crystal, space group, functional, result
Cu₄Hf₃S₈, #212, r²SCAN+rVV10, volume of the unit cell 1156 Å³; number of formula units Z 4; volume per atom 19.26 Å³
HfV₃In₂C₂, #156, r2SCAN meta-GGA, cell volume V (Z = 1) 114.7 Å³
TiO2, Fd-3m, LAK, unit cell volume (24 atoms) 595.2 Å³
Mo₃Ge₂Si₄, #42, MACE-MPA-0 (machine-learned potential), volume of the unit cell (36 atoms) 508.7 Å³; volume per atom 14.13 Å³
α-Rh₂As, -, r2SCAN meta-GGA, unit cell volume 184.3 Å³; number of atoms in the cell 12
CaY₂Ir₆, #141, DFT (PBE), unit cell volume (36 atoms) 653.4 Å³; volume per atom 18.15 Å³
YScGa₂O₄Se₂, #107, r2SCAN meta-GGA, unit cell volume 315.3 Å³; number of atoms in the cell 20; volume per atom 15.77 Å³
Li₂TaO₃, #139, r2SCAN meta-GGA, volume of the unit cell (Z = 2) 112.9 Å³
Al3CrO6, C2/m, r²SCAN+U, cell volume (Z = 2) 190.4 Å³; volume per atom 9.520 Å³
Ba₂AsSbS₆, #225, PET-OMAD-S (machine-learned potential), volume of the conventional unit cell 960.4 Å³; number of formula units Z 4
stumpflite (PtSb), -, MACE-MPA-0 (machine-learned potential), cell volume 85.87 Å³; number of atoms in the cell 4
AgSb2, P-3m1, MS2, unit cell volume 72.91 Å³; number of atoms in the cell 3
RbNa₂CrO₄, #121, r²SCAN+U, volume of the conventional unit cell 248.3 Å³; number of formula units Z 2
In₃Ga₂Al₂Sb₇, #119, PET-OMAD-S (machine-learned potential), cell volume (Z = 2) 873.8 Å³
InScO₃, #160, DFT (PBEsol), volume of the conventional unit cell (hexagonal axes) 191.9 Å³; number of formula units Z 3; volume per atom 12.79 Å³
LaNbO3, Pm-3m, SevenNet-l3i5 (machine-learned potential), conventional cell volume 68.58 Å³; number of atoms in the cell 5
alpha-VIr, #65, HSEsol, unit cell volume (8 atoms) 106.2 Å³
Gd₃PuB₂₄, #123, r2SCAN meta-GGA, cell volume 276.4 Å³; number of atoms in the cell 28
Ta2WAl, P4/mmm, HSEsol, volume of the unit cell (Z = 1) 65.85 Å³
Ti2SiGe, Pm, DFT-LDA, volume of the conventional unit cell 58.51 Å³; number of formula units Z 1
MgSc₃Fe₂, #123, PET-OMat-S (machine-learned potential), volume of the conventional unit cell (Z = 1) 108.4 Å³
SnOS, #198, MACE-MPA-0 (machine-learned potential), unit cell volume (Z = 4) 191.6 Å³
SrCu₂O₂, #141, LDA+U, conventional cell volume 274.6 Å³; number of atoms in the cell 20; volume per atom 13.73 Å³
HfZrSe4, R-3m, DFT (PBE), volume of the unit cell (hexagonal axes) 400.1 Å³; number of atoms in the cell 18; volume per atom 22.23 Å³
Ti₃Pd₄In₂, #12, r2SCAN meta-GGA, unit cell volume (18 atoms) 296.8 Å³; volume per atom 16.49 Å³
Lu₂SiS, #166, HSE06 hybrid DFT, "unit-cell volume (hexagonal axes, Z = 3) 262.6 Å³; volume per atom 21.88 Å³"
TaSn₂S₂Se₄, #8, rVV10, volume of the unit cell 469.6 Å³; number of atoms in the cell 18
Sc₃RhGaAl₂SnGe, #46, PET-OMat-S (machine-learned potential), unit cell volume (36 atoms) 674.1 Å³; volume per atom 18.73 Å³
Hf3Te4S2, P3m1, r²SCAN+rVV10, unit cell volume 251.0 Å³; number of atoms in the cell 9
double perovskite NaLa₂TaO₆, -, r²SCAN+SOC, cell volume V 277.4 Å³; number of formula units Z 2
AgHg₂AlSe₂S₂, #1, PET-OMAD-S (machine-learned potential), volume of the unit cell 392.5 Å³; number of atoms in the cell 16; volume per atom 24.53 Å³
LiZr3, Cmcm, r2SCAN meta-GGA, cell volume 351.3 Å³; number of atoms in the cell 16